Simulation summary

According to r2SCAN+rVV10, non-crystalline S66Sb26Ge8 (remark: a learned potential made the glass; this method failed its lab check; its conductivities tend to be low) has a κAF at 100 K of 0.150 W/m-K, a κAF at 150 K of 0.166 W/m-K, a κAF at 200 K of 0.174 W/m-K, a κAF at 250 K of 0.178 W/m-K, a κAF at 400 K of 0.183 W/m-K and a κAF at 500 K of 0.185 W/m-K.
According to rVV10, a freestanding sheet of P2S3 [Pmn21, orthorhombic] (thickness of 4 layers) has a cleavage energy of 0.3 J m⁻².